Computed values

At the GGA-PBEsol level, BaAlIn3 (I4mm, No. 107) shows a density of states within about 0.2 eV of the Fermi level of 0.258 states/eV per atom, a shear modulus (Hill average) of 23.63 GPa, a Young's modulus (Hill average) of 60.32 GPa, an elastic constant C11 of 63.20 GPa, an elastic constant C12 of 35.19 GPa and an elastic constant C13 of 31.31 GPa.
At the r²SCAN level, Y3InTe6 (Cmc21) shows a net moment of 0.00 μB/atom.